formula, space group, case, method, result
monoclinic ZnAs4, "P21/c, monoclinic", -, DFT-r2SCAN, orbital-resolved DOS at EF for Zn 3d (eV⁻¹ per Zn atom) 0.002; orbital-resolved DOS at EF for As 4s (eV⁻¹ per As atom) 0.002; orbital-resolved DOS at EF for As 4p (eV⁻¹ per As atom) 0.030
cubic VSi, "P213, cubic", -, DFT-r2SCAN, first-neighbor distance r(V–Si) 2.38 angstrom
4H-germanium, "P63/mmc, hexagonal", "-2.4% [11-20] uniaxial strain, lateral dimensions fixed", DFT-r2SCAN, wavenumber of the lowest-lying optical phonon at the Brillouin zone centre (negative if imaginary) 51.06 cm⁻¹
monoclinic KInGe2O6, "C2/c, monoclinic", -, r2SCAN shifted to the HSE06 gap, direct optical absorption onset E_onset at 1 μm⁻¹ 4.53 eV; calculated E_onset − Eg 0.17 eV; direct optical absorption onset E_onset at 10 μm⁻¹ 5.57 eV; direct-transition absorption coefficient α(589 nm) 0.00 per μm; theoretical maximum power conversion efficiency of a 0.5 μm thick solar cell from direct absorption 0.0 %
orthorhombic Zn2Cd2SeTe3, "Amm2, orthorhombic", -, DFT-r2SCAN, electron band mass 0.11 m0
Mg2Cd2BeTe5, R3m, -, DFT-PBEsol, mh* (harmonic average over directions) 0.281 m0; G_VRH 14.04 GPa; aggregate Young's modulus Y (VRH) 37.83 GPa; elastic stiffness constant C11 60.72 GPa; elastic stiffness constant C12 30.58 GPa
monoclinic FeRh3Sb8, "P2/m, monoclinic", -, DFT-r2SCAN, calculated band gap 0.00 eV
trigonal Ba3Sc2MoO9, "P-3m1, trigonal", -, DFT-r2SCAN, formation energy relative to the convex hull 0.0 meV per atom; crystal binding energy relative to isolated atoms 6.27 eV atom⁻¹; theoretical density 5.88 g/cm^3